First-principles data

Cu2ZrTe3 (P21/m) / r2SCAN+rVV10 / number of 3d electrons per copper atom in filled states: 9.7 / Cu 3d-band center vs. EF (occupied states): -3.39 eV / number of 4d electrons per zirconium atom in filled states: 3.0 / Zr 4d-band center vs. EF (occupied states): -3.16 eV / number of 5s electrons per tellurium atom in filled states: 1.8 / Te 5s-band center vs. EF (occupied states): -11.74 eV
CeYSe2 (R-3m) / r2SCAN+rVV10 / minimum Y–Se interatomic distance: 2.87 Å / minimum Ce–Se interatomic distance: 3.00 Å
cubic Rb2NaCuCl6 (Fm-3m) / r2SCAN+rVV10 / mean-field ordering temperature: 51 K / Weiss constant θ: -154 K / bandwidth of the spin-wave dispersion: 27 meV / maximum magnon velocity: 20 km/s
orthorhombic MnInO(AsO4) (Pnnm) / r2SCAN+U+rVV10 / mean atomic volume: 14.7 Å3/atom